DFT results

CoCuAl (space group F-43m) by PET-OMat-S (machine-learned potential) -> volume of the conventional unit cell 168.8 Å³, number of atoms in the cell 12